Task: estimate the r2SCAN result for Ac2CrAlO6 (P4/mmm) (remark: not the ground state).
Answer: conventional cell volume (Z = 1) 118.7 Å³

Task: estimate the PBEsol result for CdHgSSe (R3m).
Answer: conventional cell volume (hexagonal axes, 12 atoms) 321.3 Å³

Task: estimate the LDA result for CdHgSeTe (Pmm2).
Answer: conventional cell volume (4 atoms) 122.9 Å³

Q: What does PBE give for Ca5Co17Ge6Si2 (Amm2)?
A: The conventional cell volume (60 atoms) is 907.2 Å³.

Q: What does HSE06 give for TaZnGaGe (I-4m2)?
A: The conventional cell volume (Z = 2) is 125.2 Å³.

Task: estimate the MACE-MPA-0+D3(BJ) (machine-learned potential) result for zincblende cadmium(II) telluride (F-43m).
Answer: conventional cell volume (Z = 4) 280.8 Å³

Q: What does PBEsol give for MnPd10 (C2/m)?
A: The conventional cell volume is 318.0 Å³ and the number of formula units Z is 2.

Task: estimate the r2SCAN+D3(BJ) result for ZnAl2O4 spinel (Fd-3m).
Answer: conventional cell volume 522.6 Å³, number of formula units Z 8 and volume per atom 9.333 Å³

Q: What does r2SCAN+rVV10 give for C32H22Cl2N2O4Pd (P-1)?
A: The conventional cell volume (Z = 1) is 648.9 Å³.

Task: estimate the r2SCAN result for BaZnS2 (Pnma).
Answer: conventional cell volume 397.8 Å³, number of atoms in the cell 16 and volume per atom 24.86 Å³

Task: estimate the PET-OMat-S (machine-learned potential) result for BaMn2P2 (P-3m1).
Answer: conventional cell volume 97.70 Å³ and number of atoms in the cell 5

Task: estimate the rev-vdW-DF2 result for germanium monoarsenide (R3m).
Answer: conventional cell volume (hexagonal axes, 12 atoms) 292.7 Å³

Q: What does LDA give for In2GaAlSb4 (R3m)?
A: The conventional cell volume (hexagonal axes, 24 atoms) is 749.7 Å³.

Q: What does r2SCANh give for ZnSnF4 (Cmc21)?
A: The conventional cell volume (24 atoms) is 342.2 Å³ and the volume per atom is 14.26 Å³.

Q: What does r2SCAN+rVV10 give for Ti2CBr2 (P-3m1)?
A: The conventional cell volume (5 atoms) is 85.65 Å³ and the volume per atom is 17.13 Å³.

Task: estimate the r2SCAN result for LaWMoSi2C (Pmmm).
Answer: conventional cell volume (Z = 1) 98.28 Å³ and volume per atom 16.38 Å³

Q: What does revPBE give for Mg2MoN2I (P-6m2)?
A: The conventional cell volume (Z = 1) is 96.85 Å³.

Q: What does r2SCAN give for rhombohedral perovskite caesium germanium chloride?
A: The conventional cell volume (hexagonal axes) is 489.5 Å³ and the number of formula units Z is 3.

Q: What does PBEsol give for mercury(II) sulfate (Pmn2_1)?
A: The conventional cell volume is 154.1 Å³ and the number of formula units Z is 2.

Task: estimate the HSE06 result for Sr2GeF8 (C2/m).
Answer: conventional cell volume (Z = 2) 330.3 Å³ and volume per atom 15.01 Å³

Q: What does PBEsol give for Ba2Cu2ZnO2Se2 (I4/mmm)?
A: The conventional cell volume (18 atoms) is 320.2 Å³.

Q: What does PBE give for InGaMgO4 (R3m)?
A: The conventional cell volume (hexagonal axes) is 253.3 Å³ and the number of formula units Z is 3.

Task: estimate the vdW-DF-cx result for barium zinc oxysulfide (Cmcm).
Answer: conventional cell volume (16 atoms) 303.8 Å³

Q: What does r2SCAN give for Rh5Co (P4/mmm) (remark: doubtful)?
A: The conventional cell volume is 80.13 Å³, the number of atoms in the cell is 6 and the volume per atom is 13.36 Å³.